First-principles data

Crystal  Symmetry  Case  Functional  Remark  Result  expt.
tetragonal MgHg2  I4/mmm  -  the Boltzmann equation for a metal (on r²SCAN's electron-phonon coupling, with PBEsol's spin-orbit correction)  -  electronic mean free path ℓ at room temperature from r²SCAN, with any spin–orbit coupling correction included 7.7 nm; ρph(300 K) from r2SCAN with any SOC correction 18.92 μΩ-cm; line resistivity at 8 nm linewidth and 300 K (square cross-section, r2SCAN with any spin-orbit coupling correction) 28.7 μΩ-cm; Drude momentum relaxation time of electrons at room temperature in r2SCAN, with any spin-orbit coupling correction included 6.2 fs; resistivity anisotropy ρ_max/ρ_min (r2SCAN, with any spin-orbit correction) 1.72; phonon-limited resistivity at room temperature along the most conductive direction (r2SCAN, with any spin-orbit correction) 16.29 μΩ-cm  -
tetragonal LaIrAs  I4_1md  -  r2SCAN  -  computed energy gap including spin-orbit interaction 0.00 eV  band gap 0 eV (a metal, no gap)
MgZn3Se4  P-43m  Zn vacancy  r²SCAN with HSE06 band edges  -  emission bandwidth at room temperature for electron capture by a center of charge -1 0.37 eV  -
tetragonal Zr5Te4  I4/m  dilute Ir dopant  r2SCAN  it replaces Te  ΔH_sol at saturation 1.83 eV; misfit volume ΔV 0.9 Å³ per solute atom  -
monoclinic RbS2IO8  C2/m  -  r2SCAN  has imaginary modes  wavenumber of the most imaginary phonon mode -26 cm-1; maximum phonon frequency 1353 cm-1; frequency of the highest longitudinal optical (LO) mode at the Γ point 1353 cm-1  -
rhombohedral Ca2AgRh3O8  R3m  -  r2SCAN  may be too low, without LO-TO splitting  maximum phonon frequency 632 cm-1  -
MgGaO(PO4)  C2/c  -  r2SCAN  -  total magnetic moment per atom 0.00 μB/atom  -
P4_2/mnm ZnF2(100) on top of I-42d CuBSe2(101)  -  -  r²SCAN+rVV10 with HSE06 band edges  -  VBM of the film relative to the substrate -4.16 eV; CBM of the film relative to the substrate -0.351 eV  -
cubic KEuFeH6  F-43m  -  r2SCAN  -  magnitude of e²qQ/h at the Eu site 119 MHz; position of the highest-frequency peak in the europium NQR spectrum 35.7 MHz; Fe-site Vzz 10.3 ×10²¹ V/m²; asymmetry parameter η of the Fe EFG tensor 0.00; H-site Vzz 0.84 ×10²¹ V/m²; asymmetry parameter η of the H EFG tensor 0.19  -
CuGe2P3  Cc  (010) surface, 11.3 Å film  HSEsol  -  computed min. direct gap 0.992 eV  bulk CuGe2P3 (E1, F-43m): optical gap 0.9 eV (powder, 300 K, diffuse reflection)
monoclinic Pt3BBi  C2/m  -  r2SCAN  -  lightness in the CIE L*a*b* color space 81; CIELAB red-green coordinate a* -1; CIELAB b* 4; CIELAB chroma 4  -
monoclinic Zr3Co4Ga2  C2/m  -  r2SCAN  -  formation energy per atom -0.29 eV atom⁻¹  -
orthorhombic iron(II) selenate (FeSeO4)  Pmn2_1  -  r²SCAN+U  -  energy separation to the next valence band of the same spin 0.00 eV  -
RbCeAuTe3  Cmcm  -  r²SCAN+rVV10  -  effective electron mass in the a direction 16 m_0  -
amorphous Si54Al46 oxynitride with 11% N  -  -  r²SCAN+rVV10  a learned potential made the glass  mass density 2.689 g/cc; Young's modulus (Y) 111.901 GPa; average cation coordination number 4.148; average bond length 1.721 Å; energy of formation from the elements -2.803 eV atom⁻¹  -
Sr2NbN3  C2/c  interstitial N  HSE06  further charges may be stable  (+/3+) level relative to the valence band maximum 0.40 eV; (+/3+) level's depth below the conduction band minimum 2.96 eV; (0/+) level relative to the valence band maximum 1.06 eV; (0/+) level's depth below the conduction band minimum 2.30 eV; (−/0) level relative to the valence band maximum 2.27 eV; (−/0) level's depth below the conduction band minimum 1.09 eV  -
rhombohedral BiAlF6  R-3  -  r2SCAN  -  volume per atom 10.9 Å3/atom  -
beta-strontium aluminate  P6_3  Cr_Al defect, Wyckoff site 6c, atomic coordinates 0.02, 0.34, 0.31  r²SCAN with HSE06 band edges  -  (2+/3+) level's depth below the conduction band minimum 5.45 eV; (+/2+) level relative to the valence band maximum 1.46 eV; (+/2+) level's depth below the conduction band minimum 4.37 eV; (0/+) level relative to the valence band maximum 3.54 eV; (0/+) level's depth below the conduction band minimum 2.29 eV  -
monoclinic AgTeI  C2/m  (010) surface plane, slab thickness = 6.3 Å  PBEsol  -  vacuum work function 5.32 eV  -
amorphous GexZr1−xO2 (x = 0.7)/ML WS2 interface  -  -  r²SCAN with hybrid band edges  a learned potential made the glass; this method failed its lab check  conduction band offset (CBO, barrier for electrons) 0.662 eV; valence band offset (VBO, barrier for holes) 3.59 eV  -
rhombohedral LaAg3Se3  R-3  -  HSE06 + spin-orbit coupling  -  intrinsic carrier density at 900 K 6.5e+14 cm⁻³  -
PtAu3  P63/mmc  -  r2SCAN  -  volume per atom 16.9 Å3/atom  -
cubic CdZnIn4O8  F-43m  -  PET-OMAD-S (machine-learned potential)  -  shear modulus (VRH average) 47.43 GPa; E_VRH 128.1 GPa; elastic modulus C11 188.6 GPa; elastic modulus C12 120.3 GPa; elastic modulus C44 59.09 GPa; Voigt-Reuss-Hill Poisson ratio ν_VRH 0.351  -
monoclinic Ta4VGe3  C2/c  v_Ge⁰ defect (next to 2 Ge and 8 Ta), relative to the pure elements, supercell of 32 atoms  r2SCAN  -  formation energy E_f 1.54 eV  -
Ba2P7Br  P21/m  -  r²SCAN+rVV10  -  splitting of the top two valence bands 0.04 eV  -
BaMg4AgIn2  R-3m  -  r2SCAN  -  ε″ (interband, 0.5 eV) 39; ε″ (interband, 0.75 eV) 33; ε″ (interband, 1 eV) 35; ε″ (interband, 1.25 eV) 35; ε″ (interband, 1.5 eV) 39; ε″ (interband, 2 eV) 36  -
monoclinic CsKSiTeS2  C2/m  -  r²SCAN+rVV10  -  me* (21° from [101]) 0.82 m_0; me* along b 0.86 m_0; [10−1]-direction electron mass 2.4 m_0  -
BaSc2Bi2  I4/mmm  -  r²SCAN+rVV10  -  N(EF) with SOC 0.50 per eV per atom  -
copper sulfate (CuSO4)  -  Cl_O defect (1-fold site) in a sheet, 1/16 substitution  SOGGA  not the ground state; doubtful  vacuum work function 6.39 eV  -
tetragonal Sc2TiMnSi2  P-4m2  -  r2SCAN  -  occupation n_3d per Sc atom 1.9; EF-referenced center of mass of the occupied Sc 3d partial DOS -1.80 eV; occupation n_3d per Ti atom 3.0; EF-referenced center of mass of the occupied Ti 3d partial DOS -1.80 eV; occupation n_3d per Mn atom 5.7; EF-referenced center of mass of the occupied Mn 3d partial DOS -2.53 eV  -
tetragonal NbAgIn2  P4/mmm  -  LDA  -  near-Fermi-level density of states (DOS, window half-width ≈ 0.2 eV) 0.347 states/eV per atom; average electron speed at the Fermi level 4.894 10⁵ m/s  -
orthorhombic FeCoSi  Pnma  -  r²SCAN+DMFT at 600 K with a fixed double counting  -  smaller of the magnetic-ion shares of the valence and conduction band edge states in DMFT, taken as 0 when no gap exists or a wide band sets it 0.00 %; mean long-time local moment on iron in dynamical mean-field theory 0.75 Bohr magnetons  -